Calculated properties

ordered HfIrCoIn₀.₅Al₀.₅ [P4̄m2, tetragonal]; SCAN; density of states within about 0.2 eV of the Fermi energy 0.251 states/eV per atom; DOS spin polarization near EF 93.76 %; max. atomic spin moment ms 1.323 μB
Cr1 Sb1 Se3 (100) surface [Pnma, orthorhombic], Sb termination above Se, Se, Cr and 2 Se, from the bulk band edges; r2SCAN+rVV10; surface ionization potential 3.98 eV
Ca1 Ir2 K3 O9 [P6₃/mmc, hexagonal]; r2SCAN; atomisation energy per atom including spin-orbit effects 4.37 eV atom⁻¹
Ca2 Li2 Mg2 Sn2 Te7 [R3̄m, rhombohedral]; r2SCAN; enthalpy of formation -1.05 eV atom⁻¹